DFT results

Within DFT-r2SCAN, CsRhNp2S4 (Cmcm) is found to have a sizes of spin moments (with spin-orbit coupling, Rh) of 0.35 μB, a sizes of spin moments (with spin-orbit coupling, Np) of 3.26 μB and a net spin moment (with spin-orbit coupling) of 6.53 μB per formula unit.